Calculated properties

Crystal, Symmetry, Case, Functional, Remark, Electron band mass [m_0]
Co2TiO4, Imma, -, r²SCAN+U, -, 1.40
AgAlSTe, C2, C2 order, mBJ, -, 0.26
CaHCl₃, No. 14, -, r²SCAN+rVV10, -, 6.70
ZnCdAl2Ga2O8, C2/m, -, GGA-PBEsol, -, 0.27
SrZnVP₂O₈, No. 2, -, r²SCAN+U, -, 0.53
Rb2CaCl2Br2, I4/mmm, -, r²SCAN, -, 0.40
ZnCa₂P₂, No. 194, -, r²SCAN, -, 0.44
PbS₃O₁₀, No. 60, -, r²SCAN, -, 1.20
AmBa₂NaO₆, No. 225, -, r²SCAN, -, 21.00
NbKB₂O₆, No. 31, -, r²SCAN, -, 1.50
Mn₂Fe₃WP₆O₂₄, No. 146, -, r²SCAN+U, -, 20.00
spinel Cr₂ZnSe₄, -, -, r²SCAN, -, 0.27
ScBi₃Se₆, No. 11, -, r²SCAN+rVV10, -, 0.50
ZnCdTe₂, No. 33, -2.4% uniaxial strain along [001], BLYP+D3(BJ), -, 0.07
PmNdO₂Se, No. 156, -, r²SCAN, -, 0.63
CaBaNH, No. 186, +2.4% uniaxial strain along [0001], LDA, -, 3.44
PuLa₃Rb₃S₈, No. 166, -, r²SCAN+rVV10, -, 18.00
Al₃As₂N, No. 36, -, LDA, doubtful, 0.32
ZrCdTlF₇, No. 63, -, r²SCAN, -, 1.00
RbKC2O2, Cmcm, -3% uniaxial strain along [010], r²SCAN, -, 0.64
InBN₂, No. 160, -, AM05, -, 0.18
KC₃O₄N₃, No. 12, -, r²SCAN, -, 1.60
In₂MnZnO₆, No. 146, -, r²SCAN+U, -, 1.60
PuB₄O₈, No. 15, -, r²SCAN, -, 30.00